Cd2Mn3O5 (I4/mmm) was studied in PBEsol (remark: another spin order may be lower), where its magnetic moment per formula unit equals 14.84 μB. CrH2 (Pnma) was studied in PBEsol, where its magnetic moment per formula unit equals 0.00 μB. Within r2SCAN+U, Mn3PtO6 (Cmmm) is found to have a magnetic moment per formula unit of 11.10 μB. Li2NiS2 (P-3m1) was studied in r2SCAN+rVV10, where its magnetic moment per formula unit equals 0.00 μB. NiO (I4/mmm) was studied in SCAN+rVV10 (remark: another spin order may be lower), where its magnetic moment per formula unit equals 2.0 μB. Within r2SCAN, Pd7Te3 (C2/m) is found to have a magnetic moment per formula unit of 0.00 μB. CoAg2Cu3 (P-3m1) was studied in PBEsol (remark: another spin order may be lower), where its magnetic moment per formula unit equals 1.54 μB. Within HSE06, EuAg5 (F-43m) (remark: another spin order may be lower) is found to have a magnetic moment per formula unit of 7.48 μB. Hf3TiCr2Ir2 (I4mm) was studied in PBEsol (remark: another spin order may be lower), where its magnetic moment per formula unit equals 1.36 μB. MgZn3S4 (P-43m) was studied in r2SCAN, where its magnetic moment per formula unit equals 0.00 μB. MnAl (Pm-3m) was studied in PBEsol (remark: another spin order may be lower), where its magnetic moment per formula unit equals 1.87 μB. Within r2SCAN, PdPtIn4 (P4/mmm) is found to have a magnetic moment per formula unit of 0.00 μB. Within r2SCAN+rVV10, Ti3Ru3As2P (P-62m) is found to have a magnetic moment per formula unit of 0.00 μB. Within PBEsol, VSnO2 (R-3m) (remark: other calculations of this phase find no net moment) is found to have a magnetic moment per formula unit of 1.83 μB. UCu2As2 (P-3m1) was studied in LDA+U (remark: other calculations of this phase find no net moment), where its magnetic moment per formula unit equals 2.00 μB. Ba4LuAu7F32 (P1) was studied in r2SCAN, where its magnetic moment per formula unit equals 0.00 μB. Mn2FeNi3 (Cmmm) was studied in LAK (remark: another spin order may be lower), where its magnetic moment per formula unit equals 11.35 μB. C15 ZrMo2 was studied in r2SCAN, where its magnetic moment per formula unit equals 0.00 μB. Within r2SCAN, Heusler ScNi2Sn is found to have a magnetic moment per formula unit of 0.00 μB. U5Si4 (C2/m) was studied in r2SCAN, where its magnetic moment per formula unit equals 0.00 μB. Sr2Ru2O7 (Fd-3m) was studied in r2SCAN, where its magnetic moment per formula unit equals 0.17 μB. Within r2SCAN, Ca2TiO4 (Fd-3m) is found to have a magnetic moment per formula unit of 0.00 μB. Within r2SCAN, NiAs2O4 (P42/mbc) is found to have a magnetic moment per formula unit of 0.00 μB. InAlCl4 (Pnma) was studied in r2SCAN, where its magnetic moment per formula unit equals 0.00 μB. Within r2SCAN+rVV10, Mg2HfTiN4 (C2) is found to have a magnetic moment per formula unit of 0.00 μB. Sr4NiIn (P-1) was studied in r2SCAN, where its magnetic moment per formula unit equals 0.00 μB. Within r2SCAN, ZrNbGa (I4/mmm) is found to have a magnetic moment per formula unit of 0.00 μB. Ba4Ir3O10 (Cmce) was studied in r2SCAN, where its magnetic moment per formula unit equals 1.00 μB. Li2MnOF4 (Cmc21) was studied in r2SCAN (remark: another spin order may be lower), where its magnetic moment per formula unit equals 3.00 μB. V2CrS6 (P-31m) was studied in rVV10 (remark: another spin order may be lower), where its magnetic moment per formula unit equals 1.24 μB. MgSnVO3F3 (P21) was studied in r2SCANh (remark: the magnetic order is undecided), where its magnetic moment per formula unit equals 2.00 μB. chalcopyrite MgSiAs2 was studied in HSE06+D3, where its magnetic moment per formula unit equals 0.00 μB.